Task: estimate the the Bethe-Salpeter equation (on r2SCAN's bands) result for SO2 [Aea2].
Answer: total oscillator strength f_tot of the first bright exciton 0.15 per nm³, exciton singlet–triplet splitting 1135.4 meV, S1 exciton binding energy (BSE) 3.603 eV and energy separation from S1 to the first bright excitonic state 0.000 meV